crystal	symmetry	theory	plasma frequency [eV]	r.m.s. Fermi speed [×10⁵ m/s]	ρλ [×10⁻¹⁶ Ω m²]	minimum unscreened plasma frequency [eV]	ω$_{p}$,max [eV]	best-axis ρλ [×10⁻¹⁶ Ω m²]
ZrPd$_{3}$Ge$_{2}$	#26	DFT (r2SCAN)	2.68	2.89	21.1	2.40	3.15	15.7